r²SCAN predicts that CaNiCu [Cm, no. 8] has a plasma frequency of 3.50 eV, a rms Fermi velocity of 4.10 ×10⁵ m/s, a resistivity times mean free path of 18.3 ×10⁻¹⁶ Ω m², a lowest plasma frequency of 2.92 eV, a highest plasma frequency of 3.94 eV and a resistivity times mean free path along best axis of 13.5 ×10⁻¹⁶ Ω m².

r²SCAN gives Ta2V3P2 [C2/m, no. 12] a plasma frequency of 3.31 eV, a rms Fermi velocity of 2.82 ×10⁵ m/s, a resistivity times mean free path of 14.2 ×10⁻¹⁶ Ω m², a lowest plasma frequency of 3.20 eV, a highest plasma frequency of 3.42 eV and a resistivity times mean free path along best axis of 13.2 ×10⁻¹⁶ Ω m².

r²SCAN predicts that BaPd3Al5 [Cmcm, no. 63] has a plasma frequency of 4.21 eV, a rms Fermi velocity of 5.65 ×10⁵ m/s, a resistivity times mean free path of 17.5 ×10⁻¹⁶ Ω m², a lowest plasma frequency of 2.54 eV, a highest plasma frequency of 5.63 eV and a resistivity times mean free path along best axis of 10.9 ×10⁻¹⁶ Ω m².

r²SCAN gives Y2HfCo9 [R-3m, no. 166] a plasma frequency of 3.07 eV, a rms Fermi velocity of 2.10 ×10⁵ m/s, a resistivity times mean free path of 14.8 ×10⁻¹⁶ Ω m², a lowest plasma frequency of 2.72 eV, a highest plasma frequency of 3.67 eV and a resistivity times mean free path along best axis of 12.4 ×10⁻¹⁶ Ω m².

r²SCAN predicts that Ba3Zn11 [Immm, no. 71] has a plasma frequency of 3.71 eV, a rms Fermi velocity of 4.96 ×10⁵ m/s, a resistivity times mean free path of 19.7 ×10⁻¹⁶ Ω m², a lowest plasma frequency of 3.17 eV, a highest plasma frequency of 4.00 eV and a resistivity times mean free path along best axis of 15.8 ×10⁻¹⁶ Ω m².

r²SCAN gives Co2CrSi [Fm-3m] a plasma frequency of 3.04 eV, a rms Fermi velocity of 2.65 ×10⁵ m/s, a resistivity times mean free path of 16.0 ×10⁻¹⁶ Ω m² and a spin polarisation of current of 100 %.

r²SCAN predicts that FePt7Cu4 [C2/m, no. 12] has a plasma frequency of 3.91 eV, a rms Fermi velocity of 3.99 ×10⁵ m/s, a resistivity times mean free path of 14.9 ×10⁻¹⁶ Ω m², a lowest plasma frequency of 3.21 eV, a highest plasma frequency of 4.53 eV and a resistivity times mean free path along best axis of 11.7 ×10⁻¹⁶ Ω m².

r²SCAN gives MgZr3PdPt2In2 [Amm2] a plasma frequency of 3.13 eV, a rms Fermi velocity of 4.12 ×10⁵ m/s, a resistivity times mean free path of 23.3 ×10⁻¹⁶ Ω m², a lowest plasma frequency of 1.31 eV, a highest plasma frequency of 4.94 eV and a resistivity times mean free path along best axis of 10.5 ×10⁻¹⁶ Ω m².

r²SCAN gives LaFe2Ga [Pmma, no. 51] a plasma frequency of 3.29 eV, a rms Fermi velocity of 3.69 ×10⁵ m/s, a resistivity times mean free path of 19.3 ×10⁻¹⁶ Ω m², a lowest plasma frequency of 2.91 eV, a highest plasma frequency of 3.50 eV and a resistivity times mean free path along best axis of 17.3 ×10⁻¹⁶ Ω m².

r²SCAN gives YIr3B4 [P63/m, no. 176] a plasma frequency of 1.94 eV, a rms Fermi velocity of 3.93 ×10⁵ m/s, a resistivity times mean free path of 54.7 ×10⁻¹⁶ Ω m², a lowest plasma frequency of 1.79 eV, a highest plasma frequency of 2.22 eV and a resistivity times mean free path along best axis of 46.0 ×10⁻¹⁶ Ω m².

r²SCAN predicts that Sr3ScZn4 [P4/mmm, no. 123] has a plasma frequency of 3.65 eV, a rms Fermi velocity of 4.52 ×10⁵ m/s, a resistivity times mean free path of 18.4 ×10⁻¹⁶ Ω m², a lowest plasma frequency of 1.68 eV, a highest plasma frequency of 4.31 eV and a resistivity times mean free path along best axis of 13.5 ×10⁻¹⁶ Ω m².

r²SCAN predicts that NiPt6Zn [P4/mmm, no. 123] has a plasma frequency of 4.53 eV, a rms Fermi velocity of 3.22 ×10⁵ m/s, a resistivity times mean free path of 8.58 ×10⁻¹⁶ Ω m², a lowest plasma frequency of 4.35 eV, a highest plasma frequency of 4.62 eV and a resistivity times mean free path along best axis of 8.24 ×10⁻¹⁶ Ω m².